compound	symmetry	functional	remark	result
TiPd₃Zn₂	P4/mmm, no. 123	r²SCAN	-	elastic stiffness constant C11 249 GPa; elastic stiffness constant C12 98.3 GPa; elastic stiffness constant C13 144 GPa; elastic stiffness constant C33 203 GPa; elastic stiffness constant C44 88.0 GPa; elastic stiffness constant C66 53.7 GPa
CuIn3P2S2	P-4m2	r²SCAN	-	elastic stiffness constant C11 123 GPa; elastic stiffness constant C12 33.6 GPa; elastic stiffness constant C13 57.1 GPa; elastic stiffness constant C33 90.9 GPa; elastic stiffness constant C44 39.6 GPa; elastic stiffness constant C66 18.6 GPa
ZnIn2SnP4	I-42m	r²SCAN	-	elastic stiffness constant C11 103 GPa; elastic stiffness constant C12 53.6 GPa; elastic stiffness constant C13 54.2 GPa; elastic stiffness constant C33 106 GPa; elastic stiffness constant C44 50.7 GPa; elastic stiffness constant C66 50.2 GPa
CaMn3O5	P21/m	r2SCAN+U	-	elastic stiffness constant C44 78.5 GPa; elastic stiffness constant C55 50.6 GPa; elastic stiffness constant C66 56.9 GPa; elastic stiffness constant C15 -17.3 GPa; elastic stiffness constant C25 -4.5 GPa; elastic stiffness constant C35 -16.9 GPa
EuPdZn	Pnma, no. 62	r²SCAN	-	elastic stiffness constant C44 34.7 GPa; elastic stiffness constant C55 25.9 GPa; elastic stiffness constant C66 21.8 GPa
Re₃Se₄Cl	P1̄, no. 2	r2SCAN+rVV10	-	elastic stiffness constant C44 18.4 GPa; elastic stiffness constant C55 11.5 GPa; elastic stiffness constant C66 22.1 GPa; elastic stiffness constant C14 -1.3 GPa; elastic stiffness constant C15 1.5 GPa; elastic stiffness constant C16 3.5 GPa
Cu₂GaSe₂S	Cc, no. 9	r²SCAN	-	elastic stiffness constant C46 -8.9 GPa
Dy₄Te₃S₄	C2/m, no. 12	r2SCAN+rVV10	-	elastic stiffness constant C44 28.4 GPa; elastic stiffness constant C55 34.1 GPa; elastic stiffness constant C66 27.2 GPa; elastic stiffness constant C15 -4.2 GPa; elastic stiffness constant C25 0.3 GPa; elastic stiffness constant C35 -3.3 GPa
Ho₂Al₃Si₂	C2/m, no. 12	r²SCAN	-	elastic stiffness constant C46 1.3 GPa
Cs₂SnS₃	C2/m, no. 12	r2SCAN+rVV10	-	elastic stiffness constant C44 1.8 GPa; elastic stiffness constant C55 9.8 GPa; elastic stiffness constant C66 2.2 GPa; elastic stiffness constant C15 5.2 GPa; elastic stiffness constant C25 0.0 GPa; elastic stiffness constant C35 -1.8 GPa
Ba₃Pd₂Sb₄	C2/m, no. 12	r2SCAN+rVV10	-	elastic stiffness constant C46 0.5 GPa
AgBi2S3F	P21/m	r²SCAN	-	elastic stiffness constant C44 9.2 GPa; elastic stiffness constant C55 22.5 GPa; elastic stiffness constant C66 20.2 GPa; elastic stiffness constant C15 -7.7 GPa; elastic stiffness constant C25 -2.7 GPa; elastic stiffness constant C35 0.8 GPa
SrNiAgGe	P4/nmm, no. 129	r²SCAN	-	elastic stiffness constant C11 86.1 GPa; elastic stiffness constant C12 25.3 GPa; elastic stiffness constant C13 41.7 GPa; elastic stiffness constant C33 64.1 GPa; elastic stiffness constant C44 9.8 GPa; elastic stiffness constant C66 26.5 GPa
V4AuC2As	P-6m2	r²SCAN	-	elastic stiffness constant C11 334 GPa; elastic stiffness constant C12 125 GPa; elastic stiffness constant C33 309 GPa; elastic stiffness constant C44 87.5 GPa
La₃RhIn₃Ge₂	P6̄2m, no. 189	r²SCAN	-	elastic stiffness constant C11 121 GPa; elastic stiffness constant C12 41.7 GPa; elastic stiffness constant C13 52.0 GPa; elastic stiffness constant C33 137 GPa; elastic stiffness constant C44 61.7 GPa
YAuGa₂	Cmcm, no. 63	r²SCAN	-	elastic stiffness constant C11 178 GPa; elastic stiffness constant C12 64.5 GPa; elastic stiffness constant C13 82.3 GPa; elastic stiffness constant C22 193 GPa; elastic stiffness constant C23 44.1 GPa; elastic stiffness constant C33 154 GPa
Sr₇Mn₄O₁₃	P2₁/c, no. 14	r2SCAN+U	-	elastic stiffness constant C46 2.5 GPa
FeVSe₄	Cm, no. 8	r2SCAN+rVV10	-	elastic stiffness constant C46 -17.1 GPa
Mg₄Pd₂Au₃	C2/m, no. 12	r²SCAN	-	elastic stiffness constant C46 -3.9 GPa
LaCu(SO4)2	P-3m1	r²SCAN	elastically unstable	elastic stiffness constant C11 107 GPa; elastic stiffness constant C12 78.7 GPa; elastic stiffness constant C13 53.7 GPa; elastic stiffness constant C33 89.7 GPa; elastic stiffness constant C44 -7.4 GPa; elastic stiffness constant C14 -6.0 GPa
Zr₂AgGa₃	Cm, no. 8	r²SCAN	-	elastic stiffness constant C44 89.5 GPa; elastic stiffness constant C55 58.5 GPa; elastic stiffness constant C66 73.7 GPa; elastic stiffness constant C15 1.9 GPa; elastic stiffness constant C25 8.1 GPa; elastic stiffness constant C35 -5.5 GPa
Ba₂AlGe₂	C2/m, no. 12	r²SCAN	-	elastic stiffness constant C44 29.9 GPa; elastic stiffness constant C55 25.7 GPa; elastic stiffness constant C66 22.9 GPa; elastic stiffness constant C15 -2.9 GPa; elastic stiffness constant C25 7.6 GPa; elastic stiffness constant C35 -5.3 GPa
HfZrTiNi4As4	Pm	r²SCAN	-	elastic stiffness constant C44 85.5 GPa; elastic stiffness constant C55 66.7 GPa; elastic stiffness constant C66 76.7 GPa; elastic stiffness constant C15 -7.0 GPa; elastic stiffness constant C25 -1.2 GPa; elastic stiffness constant C35 -8.6 GPa
Sc₈CoAg₂	C2/m, no. 12	r²SCAN	-	elastic stiffness constant C11 111 GPa; elastic stiffness constant C12 40.3 GPa; elastic stiffness constant C13 49.2 GPa; elastic stiffness constant C22 126 GPa; elastic stiffness constant C23 45.8 GPa; elastic stiffness constant C33 114 GPa